{"compound": "Fe2Co2Al7", "space_group": "C2/m", "method": "GGA-PBEsol", "cell volume V (22 atoms) [Å³]": 283.7}
{"compound": "Zn₂Sb₂O₇", "space_group": "C2/m, no. 12", "method": "r²SCAN", "cell volume V (22 atoms) [Å³]": 312.4}
{"compound": "IrHf", "space_group": "Pmma, no. 51", "method": "GGA-PBEsol", "unit cell volume [Å³]": 68.29, "number of formula units Z": 2}
{"compound": "TiSn₂S₃Se₃", "space_group": "R3, no. 146", "method": "r2SCAN+rVV10", "volume of the unit cell (hexagonal axes, Z = 3) [Å³]": 644.2}